Calculated properties

Y2Ni3Rh in R-3m / r2SCAN / absorption cross section per unit volume of a small sphere in water from 400 to 700 nm: 14 μm²/μm³ / absorption cross section per unit volume of a small sphere in water from 700 to 1350 nm: 4.5 μm²/μm³
LaNb₂Ga₄ in I4/mmm / r2SCAN / 450 nm reflectance: 54 % / 550 nm reflectance: 50 % / 633 nm reflectance: 49 % / 650 nm reflectance: 48 %
RhNbO4 in I41md / r2SCAN / root mean square atomic displacement (Rh, ∥ c, 298 K): 0.052 angstrom / root-mean-square displacement of rhodium perpendicular to the c axis at 298 K: 0.052 angstrom / root mean square atomic displacement (Nb, ∥ c, 298 K): 0.062 angstrom / root-mean-square displacement of niobium perpendicular to the c axis at 298 K: 0.068 angstrom / root mean square atomic displacement (O, ∥ c, 298 K): 0.066 angstrom / root-mean-square displacement of oxygen perpendicular to the c axis at 298 K: 0.076 angstrom
Mg₃Rh₂Ga₉ in Immm / r2SCAN / unscreened plasma frequency: 4.66 eV / v_F,rms: 7.15 ×10⁵ m/s / λ × ρ_0: 17.6 ×10⁻¹⁶ Ω m² / ħω_p,min: 3.52 eV / highest plasma frequency ω_p in any direction: 6.09 eV / product of resistivity and electron mean free path along the most favourable axis: 10.6 ×10⁻¹⁶ Ω m²
Cs₄RbCuO₂Se in P4/mmm / PBEsol / conduction-band effective mass: 0.46 mₑ
TlMoO₂F₃ in Imma / r2SCAN+rVV10 shifted to the HSE06 gap / RI at 589 nm (along a): 2.11 / b-axis refractive index at 589 nm: 1.82 / refractive index n in the crystallographic c direction at λ = 589 nm: 1.94
C₁₅H₁₁ClO₂ in P1̄ / r2SCAN+rVV10 / effective mass of electrons at an angle of 9° to the crystallographic b axis: 4.4 mₑ / m_e* (11° from [100]): 10 mₑ / m_e* (4° from c*): 50 mₑ
Ba₃InCmS₆ in R3̄c / r2SCAN+rVV10 / hull distance: 0.0 meV per atom / cohesive energy E_c: 5.01 eV per atom / calculated density: 5.45 g/cm³ / total magnetic moment: 0.00 μB per formula unit / SOC-corrected formation energy: -2.101 eV per atom
GeSi₂As₃ in C2/m, Si vacancy (V(Si)), lattice site 4i, frac. coords [0.26, 0, 0.71] / r2SCAN+rVV10 with HSE06 band edges (remark: further charges may be stable) / (1-/0) charge transition level above the VBM: 0.53 eV / (1-/0) charge transition level below the CBM: 0.72 eV / (2-/1-) charge transition level above the VBM: 0.83 eV / (2-/1-) charge transition level below the CBM: 0.42 eV
BaNiCr2O8 in R-3 / r2SCAN+U / elastic constant C15: 1.2 GPa
C₉H₁₁AlO₂S in P1̄ / r2SCAN+rVV10 / number of 3p electrons per aluminum atom in filled states: 1.0 / centroid of the occupied Al 3p PDOS (E_VBM = 0): -4.59 eV / number of 1s electrons per hydrogen atom in filled states: 0.8 / centroid of the occupied H 1s PDOS (E_VBM = 0): -5.32 eV / number of 2p electrons per carbon atom in filled states: 2.9 / centroid of the occupied C 2p PDOS (E_VBM = 0): -3.76 eV
Ba₂ZnF₆ in I4/mmm, Ba vacancy (V(Ba)), at the chemical potential limit most favorable to the defect / r2SCAN with HSE06 band edges (remark: further charges may be stable) / defect formation energy of the -1 charge state for E_F at the valence band edge: 3.33 eV / defect formation energy of the -2 charge state for E_F at the valence band edge: 5.25 eV